Calculated properties

Within r²SCAN, Al and Sc on each other's sites in ScAl3N4 in Cm (charge: 0) is found to have an energy cost of swapping two nearby atoms of -0.67 eV.

Within r²SCAN, a single Cu ↔ Sb site swap in famatinite Cu3SbS4 (charge: 0) is found to have an energy cost of swapping two nearby atoms of 1.72 eV.

Ho and Re on each other's sites in Ho2ReC2 in Pnma (charge: 0) was studied in r²SCAN, where its energy cost of swapping two nearby atoms equals 4.92 eV.

Within r²SCAN, Ba and Nb on each other's sites in Ba4Nb14O23 in Cmmm (charge: 0) (remark: ends as another defect, in which an exchanged atom lies far from the site that it was given) is found to have an energy cost of swapping two nearby atoms of 7.52 eV.

A single Mn ↔ Si site swap in MnSiO3 clinopyroxene (charge: 0) was studied in r2SCAN+U, where its energy cost of swapping two nearby atoms equals 2.28 eV.

A single N ↔ Nb site swap in Nb5N6 in P6_3/mcm (charge: 0) was studied in r²SCAN (remark: ends as another defect, in which an exchanged atom lies far from the site that it was given), where its energy cost of swapping two nearby atoms equals 6.19 eV.

Within r²SCAN, a single Pb ↔ Ti site swap in Ti3PbO7 in P2_1/m (charge: 0) (remark: ends as another defect, in which an exchanged atom lies far from the site that it was given) is found to have an energy cost of swapping two nearby atoms of 2.01 eV.

A single Nb ↔ V site swap in V3NbO8 in Cm (charge: 0) was studied in r2SCAN+U, where its energy cost of swapping two nearby atoms equals -0.54 eV.

Within r²SCAN, a single Ag ↔ La site swap in TiAgLaO4 in P4/nmm (charge: 0) is found to have an energy cost of swapping two nearby atoms of 1.31 eV.

Within r²SCAN, a single C ↔ Nb site swap in Nb10C7 in C2/m (charge: 0) (remark: ends as another defect, in which an exchanged atom lies far from the site that it was given) is found to have an energy cost of swapping two nearby atoms of 11.34 eV.

Within r²SCAN, a single Nb ↔ Zr site swap in Ga2Nb3ZrC2 in P3m1 (charge: 0) is found to have an energy cost of swapping two nearby atoms of -0.17 eV.

Within r2SCAN+rVV10, a single Bi ↔ Se site swap in Bi2Se in P-3m1 (charge: 0) is found to have an energy cost of swapping two nearby atoms of -0.23 eV.

Within r²SCAN, a single Mn ↔ Rh site swap in B2 RhMn (charge: 0) is found to have an energy cost of swapping two nearby atoms of 1.78 eV.

A single Si ↔ Ti site swap in C54-TiSi2 (charge: 0) was studied in r²SCAN, where its energy cost of swapping two nearby atoms equals 4.02 eV.

Within r²SCAN, a single Ru ↔ Sr site swap in Ru2SrO6 in P-31m (charge: 0) is found to have an energy cost of swapping two nearby atoms of 6.37 eV.

A single Ti ↔ Zn site swap in ZnTi3O in Cmcm (charge: 0) was studied in r²SCAN, where its energy cost of swapping two nearby atoms equals 2.30 eV.

Within r²SCAN, B and W on each other's sites in HoWB4 in Pbam (charge: 0) is found to have an energy cost of swapping two nearby atoms of 6.53 eV.

Within r²SCAN, a single Sn ↔ Ti site swap in Sn7Ti3O20 in Cmmm (charge: 0) is found to have an energy cost of swapping two nearby atoms of -0.11 eV.

Within r2SCAN+rVV10, a single In ↔ Sb site swap in InSb2Te4 in R-3m (charge: 0) is found to have an energy cost of swapping two nearby atoms of -0.04 eV.

Ge and La on each other's sites in La3Ge6N11 in P4bm (charge: 0) was studied in r²SCAN (remark: ends as another defect, in which an exchanged atom lies far from the site that it was given), where its energy cost of swapping two nearby atoms equals 6.21 eV.

A single O ↔ Sc site swap in Sc4O in Cmce (charge: 0) was studied in r²SCAN (remark: ends as another defect, in which an exchanged atom lies far from the site that it was given), where its energy cost of swapping two nearby atoms equals 4.80 eV.

B and Ru on each other's sites in LaRu4B4 in P42/n (charge: 0) was studied in r²SCAN (remark: ends as another defect, in which an exchanged atom lies far from the site that it was given), where its energy cost of swapping two nearby atoms equals 2.92 eV.

Within r²SCAN, a single Pd ↔ Zr site swap in Pd4Zr3 in R-3 (charge: 0) is found to have an energy cost of swapping two nearby atoms of 1.70 eV.